1. Ag2Sc2PaS6 (space group C2/m): r2SCAN magnetic moment 0.0 μB/atom
2. Cd6Si2As5Cl5 (space group C2): r2SCAN magnetic moment 0.0 μB/atom